We ran r²SCAN+rVV10 on scheelite-type AgTcO4 (I41/a) and found that its formation energy is -1.25 eV per atom.
We ran r²SCAN on CaIn3 (Pm-3m, cubic) and found that its formation energy is -0.40 eV per atom.
We ran HSE on ZnCd3SSeTe2 (Cm) and found that its formation energy is -0.67 eV per atom.
We ran r²SCAN on BaMg2Au4Zn (R-3m, rhombohedral) and found that its formation energy is -0.55 eV per atom.